First-principles data

formula; space group; system; method; remark; result
PdEu; #63; -; optPBE-vdW; -; "mean carrier speed at the Fermi energy 0.361 10⁵ m/s; spin polarization near the Fermi level 96.01 %; maximum local spin moment 6.530 Bohr magnetons"
InTi2Hf; #123; -; WC; doubtful; mean carrier speed at the Fermi energy 2.201 10⁵ m/s
LaGe; F-43m; -; DFT (r2SCAN); doubtful; mean carrier speed at the Fermi energy 3.702 10⁵ m/s
CuHg; #187; -; sX-LDA; doubtful; mean carrier speed at the Fermi energy 14.59 10⁵ m/s
TiSi; #123; using the TiAl cell parameters; GAM; -; mean carrier speed at the Fermi energy 4.258 10⁵ m/s
Nb2CN; #156; -; AM05; doubtful; mean carrier speed at the Fermi energy 3.254 10⁵ m/s
ZrVAl2; P4/mmm; -; WC; doubtful; mean carrier speed at the Fermi energy 3.545 10⁵ m/s
Np; #129; -; MS-B86bl; doubtful; mean carrier speed at the Fermi energy 2.127 10⁵ m/s